DFT results

compound, symmetry, method, unit cell volume (Z = 1) [Å³]
NaAuCl2, "P4/mmm, No. 123", PBE, 89.15